Simulation summary

1. monoclinic BaNiSn (C2/m): GGA-PBEsol cell volume per atom 26 Å³/atom
2. rhombohedral Cd2Hg2Se3Te (R3m): PET-OMat-S (machine-learned potential) cell volume per atom 32 Å³/atom
3. triclinic C10H8N2O4S (P-1): r2SCAN+rVV10 cell volume per atom 10 Å³/atom
4. Na4CrRh3S8 (R-3m): r²SCAN cell volume per atom 18 Å³/atom